Within PBEsol+DMFT at 600 K with a fixed double counting, Sc₃Co₂ (space group C2/m, #12) is found to have a smaller of the magnetic-ion shares of the valence and conduction band edge states in DMFT, taken as 0 when no gap exists or a wide band sets it of 0.00 % and an electronic heat capacity coefficient by DMFT of 11.70 mJ/(mol K²).
yttrium zirconate (Y2Zr2O7) (space group C2/m, #12) was studied in r2SCAN, where its CV at 50 K equals 37 J/(mol K), its CV at 100 K equals 97 J/(mol K), its CV at 200 K equals 176 J/(mol K), its CV at 298 K equals 216 J/(mol K), its CV at 600 K equals 256 J/(mol K) and its CV at 1000 K equals 267 J/(mol K). Measurements on Y2Zr2O7 (Fm-3m) find a heat capacity of 215.03 J/(mol K) (298 K).
Within PBEsol+DMFT, the (010) surface of CoNi2Se4 (space group C2/m) (3.6 Å film) is found to have an electronic specific-heat coefficient γ of 19.068 mJ/(mol K²).
Within r2SCAN, Hf2Hg (space group I4/mmm) is found to have a CV at 50 K of 40.8 J/(mol K), a CV at 100 K of 62.4 J/(mol K), a CV at 200 K of 71.4 J/(mol K), a CV at 298 K of 73.2 J/(mol K), a CV at 600 K of 74.4 J/(mol K) and a CV at 1000 K of 74.7 J/(mol K).